First-principles data

HgLa2O2 (I4/mmm) by DFT (r2SCAN) → calculated density 7.60 g/cm^3, energy above the lowest-energy combination of other phases -15 meV atom⁻¹, atomization energy per atom 5.47 eV atom⁻¹, density of states at the Fermi level 0.59 per eV per atom
Ga2Pt4CaSr3 (C2) by DFT (r2SCAN) → E_f -0.94 eV atom⁻¹
beta-trisilicon tetranitride (P63/m), C_Si–O_i center by DFT (r2SCAN) (remark: C_Si–O_i can rearrange into a lower defect) → metastable transition level ε(2-/1-) measured from the VBM 1.64 eV, metastable transition level ε(3-/2-) measured from the VBM 4.89 eV
AgPd2Sb, (110) film, around 9 Å in thickness, indices relative to the ordered structure's axes, outermost Ag exchanged for Li by DFT (r2SCAN) → calculated energy band gap 0.00 eV
Ga6Yb (P4/nbm) by DFT (r2SCAN) → cell volume per atom 19.3 Å³/atom
FrAsH (C2/m), neutral V_H center, supercell of 36 atoms by MS1 → total magnetic moment per cell 1 Bohr magnetons, largest local spin magnetic moment μ_spin 0.221 Bohr magnetons
MoSSe/MoSe2 vdW heterojunction by r2SCAN+rVV10 → interfacial binding energy (E_b) 17.44 meV/Å^2, interlayer separation 3.541 Å, interface dipole -0.006 eV
SrLaAsS (R3m) by r2SCAN+rVV10 → ΔE(VB1–VB2) 0.00 eV
BaPbO2 (P21/c) by hybrid DFT (HSE06) → calculated minimum direct band gap 3.05 eV, calculated E_g^SOC 2.81 eV, calculated minimum direct band gap with spin-orbit coupling 2.90 eV
RbLiMn2I8 (P-3) by r2SCAN+U+rVV10 → magnetic moment per atom 0.67 μB per atom
GaTa2 (I4/mmm) by WC → calculated energy band gap 0.00 eV
NbNi4Pt (F-43m) by DFT (r2SCAN) → μ_0M 0.16 T, Fermi-level spin polarization -19 %